DFT results

[MS-PBEl] AlW8C3 (space group No. 89) (remark: doubtful: the cell and its end members may not have kept one structure): W2Al–W2C mixing energy (I4/mcm endmembers as reference) = 68.05 meV per atom